HSE06 gives the (001) surface of beta-La2WO6 (P212121) (ending in O over O and 2 O, from the bulk band edges) a surface ionisation energy of 6.55 eV.

HSE06 predicts that the (20-1) surface of Cu2In2Se3S (C2) (ending in Cu over S, from the bulk band edges) has a surface ionisation energy of 5.76 eV.

r2SCAN gives a tetragonal KNaNbO5Pr(001) slab (P4/nmm, tetragonal) (half a layer of K termination above O, from the bulk band edges) (remark: 4f levels left out) a surface ionisation energy of 4.38 eV.

r2SCAN+U gives the (010) surface of Bi2Fe2Ga2O9 (Pbam) (ending in Bi over 2 O and Ga, from the bulk band edges) a surface ionisation energy of 5.63 eV.

HSE06+D3 predicts that a sheet of 12H-CdI2 (P-3m1, trigonal) (3 layers thick) has a surface ionisation energy of 6.99 eV.

r2SCAN+U+rVV10 gives a CdCl2-type I2Ni(0001) slab (I termination above Ni, from the bulk band edges) a surface ionisation energy of 6.06 eV.

r2SCAN predicts that a melilite-type Be2Dy2GeO7(201) slab (2 O termination above O, from the bulk band edges) (remark: 4f levels left out) has a surface ionisation energy of 6.86 eV.

HSE06 gives a chalcopyrite CuGaS2(101) slab (S termination above Ga, S and Ga, from the bulk band edges) a surface ionisation energy of 6.01 eV.

HSE06 predicts that a monoclinic Ni5O6(10-1) slab (C2/m, monoclinic) (Ni5O6 termination above Ni5O6, from the bulk band edges) has a surface ionisation energy of 6.04 eV.

r2SCAN gives an orthorhombic ordered Ga0.5Al0.5N(010) slab (Pmc2_1, orthorhombic) (GaN termination above AlN, from the bulk band edges) a surface ionisation energy of 6.22 eV.

r2SCAN predicts that an olivine-type GeHoNaO4(101) slab (half a layer of Na termination above 3 O, from the bulk band edges) (remark: 4f levels left out) has a surface ionisation energy of 5.51 eV.

HSE06 predicts that a triclinic ordered Hf0.25Ti0.75O2(010) slab (P-1, triclinic) (O termination above O, O, O and Hf, from the bulk band edges) has a surface ionisation energy of 8.38 eV.

HSE06 gives a monoclinic Cl2Ni3O10Se4(021) slab (C2/m, monoclinic) (O (out of SeO) termination above Se (out of SeO) and NiO2Cl, from the bulk band edges) a surface ionisation energy of 7.27 eV.

r2SCAN predicts that a tetragonal BaFPZn(100) slab (P4/nmm, tetragonal) (BaFPZn termination above BaFPZn, from the bulk band edges) has a surface ionisation energy of 3.59 eV.

r2SCAN gives a monoclinic CrLa2O6(310) slab (C2/c, monoclinic) (nonmagnetic calculation) a surface ionisation energy of 6.46 eV.

HSE06 gives a triclinic C4H14Br4N2Pb(001) slab (P-1, triclinic) (half a layer of Pb termination above 2 Br, 2 H, 2 H and 2 N, from the bulk band edges) a surface ionisation energy of 5.43 eV.

r2SCAN gives the (10-10) surface of SrAlSiH (P3m1) (ending in Sr over Si, from the bulk band edges) a surface ionisation energy of 2.28 eV.

HSEsol+SOC predicts that a tetragonal BiCa2F(001) slab (P4/nmm, tetragonal) (d_slab = 8.8 Å) has a surface ionisation energy of 2.90 eV.

HSE06 gives a monoclinic Cs2Na3O4Tl(100) slab (P2_1/c, monoclinic) (Na termination above Na and 2 Cs, from the bulk band edges) a surface ionisation energy of 3.98 eV.

HSE06 gives a (101) film of CaCl2 (about 14 Å thick) an ionisation energy of 8.19 eV.

r2SCAN+D4 predicts that a rhombohedral BiCsSTe(11-20) slab (R3m, rhombohedral) (d_slab = 13.0 Å) has a surface ionisation energy of 4.18 eV.

r2SCAN gives a cubic Ag3Ge3P6Sn2(110) slab (I-43m, cubic) (2 Ag termination above Ge2P3, from the bulk band edges) a surface ionisation energy of 4.74 eV.

r2SCAN+U predicts that a trigonal LaMnO6Sb(11-20) slab (P312, trigonal) (O termination above O and O, from the bulk band edges) has a surface ionisation energy of 7.38 eV.

HSE06 predicts that a monoclinic CsHO4S(100) slab (P2_1/c, monoclinic) (O termination above H, from the bulk band edges) has a surface ionisation energy of 8.25 eV.

HSE06 gives a monoclinic ClCuH3O3Zn(001) slab (P2_1/m, monoclinic) (Cl termination above 3 H, from the bulk band edges) a surface ionisation energy of 6.72 eV.

r2SCAN+U predicts that a cubic O4TiV2(310) slab (Fd-3m, cubic) has a surface ionisation energy of 3.73 eV.

r2SCAN predicts that a rhombohedral Ba2BiO6Sb(10-11) slab (half a layer of Bi termination above O, from the bulk band edges) has a surface ionisation energy of 3.48 eV.

MS0 predicts that a (100) film of AuBr3K (thickness t ≈ 11 Å (ordered-cell indices), I substitution at the outermost Br sites) has an ionisation energy of 5.35 eV.

HSE06 predicts that a half-Heusler NiSnTh(100) slab (half a layer of Ni termination above ThSn, from the bulk band edges) has a surface ionisation energy of 4.22 eV.

r2SCAN+U predicts that the (001) surface of K2NaMnO4 (Fddd) (ending in K over Na, from the bulk band edges) has a surface ionisation energy of 3.57 eV.

r2SCAN predicts that a monoclinic AuBaBiSe3(010) slab (P2_1/m, monoclinic) (d_slab = 8.5 Å) (remark: doubtful: the cells may differ in a second way, such as a distortion that only some of them made, so their differences needn't come from the stated change) has a surface ionisation energy of 5.81 eV.

r2SCAN+U predicts that a trigonal Cr2MoO9Sr3(10-11) slab (P-3m1, trigonal) (half a layer of SrO termination above CrO2, SrO and MoO2, from the bulk band edges) has a surface ionisation energy of 4.59 eV.